Computed values

FrCs3At4 in Im-3m / DFT (PBEsol) / formation energy per atom: -1.5 eV atom⁻¹
Zn3In2S6 in P3m1 / DFT (r2SCAN) / formation energy per atom: -0.8 eV atom⁻¹
SbICl6 in P-1 / r2SCAN+rVV10 / electron effective mass m_n* (density of states): 1.3 m_e / effective density of states in the conduction band at room temperature: 3.5e+19 cm⁻³ / energy of the next conduction band above the lowest one: 1.05 eV / effective mass of a hole (m*_h): 8.2 m_e / valence band DOS mass: 11 m_e / hole effective density of states (Nv) at room temperature: 8.6e+20 cm⁻³
Sr2OsMoO6 in P21/c / r2SCAN+U / shear modulus: 77 GPa / elastic modulus: 201 GPa
KAgH3 in I4/mmm / MS1 / formation energy per atom: 0.0 eV atom⁻¹
NaLiTe in P4/nmm, (100) slab, 6.7 Å thick layer / G0W0+BSE / ground-state direct-exciton binding energy: 0.886 eV / excitation energy of the lowest-lying bright excitonic state: 2.985 eV
Mn2Cm3Sb3O14 in R-3m / r2SCAN+U shifted to the HSE06 gap / theoretical optical absorption onset relative to E_g: 0.98 eV / direct optical absorption onset E_onset at 10 μm⁻¹: 4.97 eV / α at 589 nm (direct transitions only): 0.00 per μm / ideal solar cell efficiency for a 0.5 μm thick absorber with direct absorption only: 4.1 %
Ru2FeAl in P4/mmm / DFT (r2SCAN) / shear modulus: 128 GPa / elastic modulus: 324 GPa
BaTe2 in I4/mcm / r2SCAN+rVV10 and r2SCAN / Raman shift of the strongest line: 174 cm-1 / percentage of the total Raman spectral area in the strongest line: 70 / scattering efficiency of the strongest Raman line: 21000 ×10⁻⁹ per cm per sr / total Raman efficiency S_tot: 30000 ×10⁻⁹ per cm per sr / average electronic dielectric constant: 7.51
Na2LiLu3S6 in C2/m / WC (remark: doubtful: it includes the strain energy of another functional's geometry) / ΔH_mix relative to LiLuS2 (R-3m) and NaLuS2 (R-3m): 9.795 meV per atom
Ca2Mg6SnP6 in R-3 / r2SCAN, without spin-orbit coupling, over all directions / electron effective mass: 0.44 m_e
CaZnGe in P4/nmm, with the lattice vectors of CaZnSn / MS2 / electronic DOS in a window of about ±0.2 eV centered on the Fermi energy: 0.209 states/eV per atom
Sr2HTeF in I-4m2 / r2SCAN + spin-orbit coupling / VB spin splitting: 10 meV / conduction band spin-splitting energy: 0.00 meV
Y3Co2Si7 in Cmmm / DFT (r2SCAN) / ε_1 at 633 nm: 10 / absorptive part ε_2 of the complex permittivity for 633 nm light: 26
Cs2SeBr4Cl2 in I4/mmm, at 300 K / r2SCAN+rVV10 / 50% quantile of the κ_L-weighted phonon frequency distribution: 34 cm-1 / 90% quantile of the κ_L-weighted phonon frequency distribution: 248 cm-1
RbCuSbCl6 in P1 / r2SCAN+U+rVV10 / formation energy per atom: -1.2 eV atom⁻¹
ZnZr6N3 in P21/m / DFT (r2SCAN) / Zn 3d orbital occupancy per atom: 9.9 / normalized first moment of the occupied Zn 3d projected density of states about E_F: -7.29 eV / Zr 4d orbital occupancy per atom: 2.8 / normalized first moment of the occupied Zr 4d projected density of states about E_F: -2.37 eV / N 2p orbital occupancy per atom: 4.1 / normalized first moment of the occupied N 2p projected density of states about E_F: -5.00 eV
BaTiO3(11-20) [R3m] contacted by LaNi2(110) [Fd-3m] / r2SCAN+rVV10 with HSE06 band edges (remark: this method failed a lab check: a barrier's change between two metals on one substrate) / n-type barrier height: 0.24 eV / p-type barrier height: 3.43 eV
Y2Zn5Al3 in Ibam / DFT (r2SCAN) / CIELAB lightness L*: 78 / redness (a*): -1 / CIE b*: 0.00 / CIELAB chroma C*: 1
MnV(PO4)2F2 in P-1 / r2SCAN+U / averaged Mn self-IFC: 333 N/m / averaged V self-IFC: 519 N/m / averaged P self-IFC: 927 N/m / averaged O self-IFC: 350 N/m / averaged F self-IFC: 141 N/m
Ti3CSe in Cmcm / DFT (r2SCAN) / width of the hyperbolic region: 0.00 eV / average interband contribution to Im(ε) in the 800–2500 nm range: 46
Zr2N in I41/amd, (001) plane strained biaxially by +1.5% / HSEsol / minimum optical phonon frequency ω_min at the Γ point (imaginary modes negative): 168.3 cm-1
BAs(110) [F-43m] on top of LaLuO3(100) [Pnma] / r2SCAN+rVV10 with HSE06 band edges / band offset VBM(BAs) − VBM(LaLuO3): 3.61 eV / band offset CBM(BAs) − CBM(LaLuO3): -1.19 eV
Pr3CdN in Pm-3m / DFT (r2SCAN) (remark: 4f moments left out) / net magnetic moment μ: 0.0 Bohr magnetons per atom